When BeSi2C3 (space group P63/mmc) is calculated with DFT (r2SCAN), the high-frequency dielectric constant ε_∞ (r2SCAN) is 7.04.
We ran DFT (r2SCAN) on GeLu2O5 (space group C2/c, no. 15) and found that its high-frequency dielectric constant ε_∞ (r2SCAN) is 3.53.
When tribasic barium phosphate (Ba3(PO4)2) (space group R-3m, no. 166) is calculated with DFT (r2SCAN), the high-frequency dielectric constant ε_∞ (r2SCAN) is 3.11.
We ran DFT (r2SCAN) on yttrium scandium sulfide (YSc3S6) (space group R-3, no. 148) and found that its high-frequency dielectric constant ε_∞ (r2SCAN) is 6.67.
When magnesium telluride (MgTe) (space group Fm-3m, no. 225) is calculated with DFT (r2SCAN), the high-frequency dielectric constant ε_∞ (r2SCAN) is 7.50.
When cesium tungsten sulfide (Cs4WS5) (space group P21/m, no. 11) is calculated with DFT (r2SCAN), the high-frequency dielectric constant ε_∞ (r2SCAN) is 3.57.
We ran DFT (r2SCAN) on Mg8TeS7 (space group F-43m) and found that its high-frequency dielectric constant ε_∞ (r2SCAN) is 3.96.
When GaGeO3 (space group P-31m, no. 162) is calculated with DFT (r2SCAN), the high-frequency dielectric constant ε_∞ (r2SCAN) is 3.68.